When CaMg₂P₂ [P3̄m1] (-3.6% uniaxial strain along [0001], other dimensions held) is calculated with GGA-PBEsol, the ΔE vs. the undeformed cell is 8.932 meV/atom and the uniaxial tensile stress (negative in compression) is -3.765 GPa.
When 2H-Au (+0.5% uniaxial strain along [11-20]) is calculated with SevenNet-0 (machine-learned potential), the ΔE vs. the undeformed cell is 0.040 meV/atom and the uniaxial tensile stress (negative in compression) is 0.136 GPa.
When SrBi₂O₆ [P3̄1m] (+4.5% biaxial strain in the (10-10) plane) is calculated with vdW-DF-cx, the ΔE vs. the undeformed cell is 21.20 meV/atom and the mean biaxial stress (tension positive) is 4.418 GPa.
We ran OFR2 on ZrAl3-type Pd₃In (+1% biaxial strain in the (100) plane) and found that its ΔE vs. the undeformed cell is 1.308 meV/atom and its mean biaxial stress (tension positive) is 1.782 GPa.